{"compound": "NbTa2Te2", "space_group": "I4/mmm", "system": "(001) surface", "method": "r²SCAN+rVV10", "vacuum work function [eV]": 3.83}
{"compound": "Cu3In2CmO6", "space_group": "C2/m", "system": "temperature: 300, grain: 50, mass of: Cm, mass: 175.0", "method": "Boltzmann equation in the hybrid HSE06, with Cm's mass set to 175", "remark": "without scattering by spins", "orientationally averaged κph at T = 300 K from the BTE with HSE06 force constants and an artificial mass for one element [W/m·K]": 8.77, "maximum directional κ_lat at T = 300 K from the phonon BTE with HSE06 force constants and an artificial mass for one element [W/m·K]": 10.90, "smallest principal value of the HSE06 BTE lattice thermal conductivity tensor at 300 K with the mass of one element artificially altered [W/m·K]": 7.62, "κL,max/κL,min at 300 K (HSE06 phonon BTE, mass of one element altered)": 1.43, "average isotopically pure lattice thermal conductivity at 300 K (BTE, HSE06, atomic mass of one element changed) [W/m·K]": 8.84, "HSE06 phonon BTE thermal conductivity in the a direction at 300 K with a modified mass for one atomic species [W/m·K]": 7.83}
{"compound": "GeV3OS4", "space_group": "C2/m", "method": "r²SCAN+rVV10", "formation energy per atom [eV atom⁻¹]": -1.28}
{"compound": "YNa2KSi6O15", "space_group": "Imma", "system": "absolute temperature 300 K", "method": "r2SCAN meta-GGA", "100 × F_cubic/F_harmonic at classical thermal displacements": 14, "percentage contribution of tunneling to thermal conductivity": 27}
{"compound": "Cu4BaSeS2", "space_group": "P4/mmm", "method": "r2SCAN meta-GGA", "mn* parallel to the (001) plane [m_0]": 0.24}
{"compound": "Mn3Pd12Sn", "space_group": "P4/mmm", "method": "r²SCAN + SOC", "spin-only saturation magnetization μ₀M_s [T]": 0.71}
{"compound": "Ba2NiPtO6", "space_group": "Fm-3m", "method": "r²SCAN+U", "ε″ (interband, 3 eV)": 1.4, "ε″ (interband, 5 eV)": 3.5}
{"compound": "ZnCa2Sb2", "space_group": "Ibam", "method": "r²SCAN+rVV10", "solar energy absorption of an opaque layer [%]": 62, "visible light transmittance of a 10 nm film [%]": 32, "hyperbolic bandwidth [eV]": 0.00, "interband ε2 averaged over 800–2500 nm": 0.88}
{"compound": "IrCoTi2Li2Ge2", "space_group": "P-4m2", "method": "r2SCAN meta-GGA", "Co–Ge nearest-neighbor distance [Å]": 2.52, "Li–Ge nearest-neighbor distance [Å]": 2.52, "Li–Ti nearest-neighbor distance [Å]": 2.53, "Ti–Ir nearest-neighbor distance [Å]": 2.60}
{"compound": "Mo2ZrO8", "space_group": "P-3m1", "system": "holes", "method": "HSE06 + SOC", "thermoelectric power (TEP) at 900 K with doping of 1e+18 per cubic centimetre [uV/K]": 884, "thermoelectric power (TEP) at 900 K with doping of 1e+19 per cubic centimetre [uV/K]": 686, "thermoelectric power (TEP) at 900 K with doping of 1e+20 per cubic centimetre [uV/K]": 488, "thermoelectric power (TEP) at 900 K with doping of 1e+21 per cubic centimetre [uV/K]": 290}
{"compound": "IrKRb2F6", "space_group": "C2/m", "method": "r2SCAN meta-GGA", "E_above_hull [meV per atom]": 0.0, "cohesion energy [eV atom⁻¹]": 4.00, "crystal density [g cm⁻³]": 4.81, "ΔHf (incl. SOC) [eV atom⁻¹]": -2.532}
{"compound": "Pt4PdMo", "space_group": "C2/m", "method": "r2SCAN meta-GGA", "main component Vzz of the EFG tensor at Mo [×10²¹ V/m²]": 4.38, "molybdenum electric field gradient (EFG) asymmetry parameter": 0.48, "unsigned quadrupole coupling constant (QCC) of Mo [MHz]": 2.33, "highest-frequency Mo NQR line [MHz]": 0.672, "main component Vzz of the EFG tensor at Pd [×10²¹ V/m²]": 6.07, "palladium electric field gradient (EFG) asymmetry parameter": 0.16}